Computed values

Ti3SiO (Cmcm); the RPA on the bulk modulus (on r²SCAN's orbitals); random phase approximation (RPA) bulk modulus B 169.8 GPa
Zr2Re3Zn (P63/mmc); the RPA on the bulk modulus (on r²SCAN's orbitals); random phase approximation (RPA) bulk modulus B 214 GPa